compound & symmetry & system & experimental value & functional & remark & result \\
\hline
IrSb₂ & P2₁/c & - & - & r2SCAN+rVV10 & - & r2SCAN-BTE phonon thermal conductivity at 300 K, maximised over all directions 21.59 W/m·K \\
VCoRuSi & P4/nmm & - & - & r²SCAN & - & density 8.22 g/cm³; formation energy with respect to competing phases 17 meV/atom; crystal binding energy relative to isolated atoms 5.63 eV atom⁻¹; electronic DOS g(E_F) 0.49 per eV per atom \\
cinnabar-type mercury telluride & - & -2.4% uniaxial strain along [0001] & unstrained HgTe (F-43m): refractive index 3.7 & PBEsol & - & optical absorption threshold at 10 per micron 1.452 eV; reflectance R at λ = 589 nm 56.76 %; RI at 589 nm 4.332; k (589 nm) 3.412; RI at 193 nm 1.173; k (193 nm) 1.777 \\
cubic sodium chloride (110)/monoclinic gallium oxide (100) & - & - & - & r2SCAN+rVV10 with HSE06 band edges & - & valence band offset ΔE_v (positive if lower in Ga₂O₃) -0.340 eV; conduction band offset ΔE_c (positive if lower in Ga₂O₃) 2.18 eV \\
gamma0-lithium magnesium orthosilicate & - & - & - & r²SCAN & - & E(VB) − E(VB−1) 0.00 eV \\
ScNbO₄ (scandium niobate) & C2/c & on the lattice of LuNbO4 & - & r²SCAN & - & wavenumber of the lowest-lying optical phonon at the Brillouin zone centre (negative if imaginary) 107.9 1/cm; average high-frequency dielectric constant 5.061; polarization-averaged long-wavelength refractive index 2.250 \\
Mo₂RhPt & Pmm2 & - & - & PBEsol+SOC & - & electron–phonon coupling constant λ 0.32; share of the total EPC constant due to the three lowest-frequency phonon branches 21 %; SC transition temperature (Tc) 0.00 K; superconducting Tc from anisotropic theory 0.00 K; γ (with electron-phonon mass enhancement) 6.7 mJ/(K² mol of formula units); density of states at the Fermi level for both spins 0.54 per eV per atom \\
SrGa₂S₄ (strontium thiogallate) & Fddd & - & - & HSE06+D3 & of the electrons alone, at long wavelengths & real part of the refractive index 2.20; birefringence 0.205 \\
NiSbTe₃ & C2/m & - & - & HSE06 & - & computed energy band gap of an isolated layer 0.25 eV \\
wurtzite InAs & P63mc & Nb substituting for In, 1 in 18 & - & PBE0-1/3 & - & computed energy gap between occupied and unoccupied states 1.587 eV; max. atomic spin moment m_s 1.418 μB \\
Hf₂TiRh₃ & P3̄m1 & - & - & r²SCAN & - & Hf 5d projected DOS at the Fermi level (states/eV per Hf atom) 0.70; Ti 3d projected DOS at the Fermi level (states/eV per Ti atom) 1.94; Rh 4d projected DOS at the Fermi level (states/eV per Rh atom) 0.79 \\
MgPaF₆ & I4/m & - & - & r²SCAN & - & NN Mg–F separation 1.98 Å; NN Pa–F separation 2.20 Å \\